DFT-r2SCAN gives triclinic PdRh2Sr8 (space group P-1) a normalized volume derivative of the magnetic moment, (V/M)(dM/dV) of 2.77 and a B of 17.6 GPa.

DFT-HSE06 gives tetragonal In2AuSc3 (space group P4/mmm) (remark: doubtful: it relaxed to a cell whose proportions differ from the given one's by over 8%) a volume per atom of 21.6 Å³/atom.

DFT-r2SCAN predicts that tetragonal Ir3CoLa2P4 (space group P-4m2) has an electronic DOS at the Fermi energy of 0.43 per eV per atom.

DFT-r2SCAN gives LaPd12 (space group I4/mmm) an interband part of Im ε(ω) at a photon energy of 3 eV of 13 and an interband part of Im ε(ω) at a photon energy of 5 eV of 5.5.

r2SCAN with HSE06 band edges gives the Zr_Y defect in monoclinic ZnY2O4 (space group C2/m) (Wyckoff 4i, x = 0.11, y = 0, z = 0.45, growth conditions giving the defect its lowest formation energy) a defect formation energy at the valence band maximum (q = +1) of -2.73 eV.

DFT-r2SCAN predicts that CaNb4O11 (space group P6322) has a F_vib(50 K) of 68 meV per atom, a F_vib(100 K) of 67 meV per atom, a F_vib(200 K) of 58 meV per atom, a F_vib(298 K) of 42 meV per atom, a F_vib(600 K) of -43 meV per atom and a F_vib(1000 K) of -211 meV per atom.

r2SCAN+U, quasi-harmonic to first order predicts that tetragonal Mn4CaO5 (space group I4/m) has a directionally averaged coefficient of linear thermal expansion αL at 300 K from r2SCAN+U of 13.7 ×10⁻⁶ K⁻¹, a mean linear thermal expansion coefficient from 300 to 1000 K calculated with r2SCAN+U of 15.0 ×10⁻⁶ K⁻¹, a thermodynamic Grüneisen parameter at 300 K from r2SCAN with a Hubbard U correction of 1.94 and a thermal pressure coefficient (∂P/∂T)_V at 300 K (r2SCAN+U) of 5.92 MPa/K.

DFT-r2SCAN predicts that rhombohedral In4MgCa2Ba (space group R-3m) has an interband part of Im ε(ω) at a photon energy of 0.5 eV of 32, an interband part of Im ε(ω) at a photon energy of 0.75 eV of 66, an interband part of Im ε(ω) at a photon energy of 1 eV of 56, an interband part of Im ε(ω) at a photon energy of 1.25 eV of 45, an interband part of Im ε(ω) at a photon energy of 1.5 eV of 32 and an interband part of Im ε(ω) at a photon energy of 2 eV of 17.

DFT-r2SCAN gives rhombohedral Al14Zn3Ta2Ge (space group R-3m) a crystallographic density Dx of 5.28 g/cm3, an E_coh per atom of 3.74 eV per atom and a density of states at the Fermi level of 0.397 per eV per atom.

DFT-r2SCAN gives tetragonal Al2Mg6Ba (space group P4/mmm) an interband part of Im ε(ω) at a photon energy of 3 eV of 9.4 and an interband part of Im ε(ω) at a photon energy of 5 eV of 1.6.

In experiments on AlN (P63mc), the thermal conductivity is 170 W/(m K) (packaging material). In experiments on AlN (wurtzite, P63mc), the thermal conductivity is 2.85 W/(cm K) (300 K, highest measured value) and the thermal conductivity is 260 W/(m K). DFT-r2SCAN gives rhombohedral AlN (space group R3m) a lowest optical phonon frequency at Γ (imaginary shown as negative) of 144.4 cm-1, a directionally averaged lattice thermal conductivity κL at 300 K of 225.6 W m⁻¹ K⁻¹, a κ_lat ⊥ c at 300 K of 248.3 W m⁻¹ K⁻¹, a c-axis lattice thermal conductivity at 300 K of 180.2 W m⁻¹ K⁻¹ and a mean phonon thermal conductivity κph at 300 K, excluding phonon-isotope scattering of 225.8 W m⁻¹ K⁻¹.

r2SCAN+rVV10 gives trigonal Mg2TlCs3Br8 (space group P-3m1) a hull distance of 78 meV per atom, an E_coh per atom of 3.16 eV per atom, a crystallographic density Dx of 3.90 g/cm3 and a spin-orbit-corrected formation energy per atom of -1.700 eV per atom.

DFT-PBEsol gives tetragonal Cu2Ru2YC (space group P4/mmm) (fixed YRu2Zn2C cell) a c-axis resistivity scaling figure of merit (ρ0λ) of 13.98 10⁻¹⁶ Ω m².

DFT-HSE06 gives the (V_Si–C_Si) defect complex in beta-Si3N4 (space group P63/m) (remark: C_Si–v_Si(-4) may not be converged; some electrons of C_Si–v_Si(-6) may be the host's own; C_Si–v_Si(-6) may not be converged; C_Si–v_Si can rearrange into a lower defect) an ε(4−/6−) − Ev of 5.33 eV and an Ec − ε(4−/6−) of 0.45 eV.

DFT-r2SCAN predicts that triclinic AlRbAs2O7 (space group P-1) has a formation enthalpy of -1.97 eV per atom.

DFT-r2SCAN predicts that tetragonal AuCoMn2 (space group P4/mmm) has an interband part of Im ε(ω) at a photon energy of 0.5 eV of 30, an interband part of Im ε(ω) at a photon energy of 0.75 eV of 47, an interband part of Im ε(ω) at a photon energy of 1 eV of 45, an interband part of Im ε(ω) at a photon energy of 1.25 eV of 30, an interband part of Im ε(ω) at a photon energy of 1.5 eV of 26 and an interband part of Im ε(ω) at a photon energy of 2 eV of 17.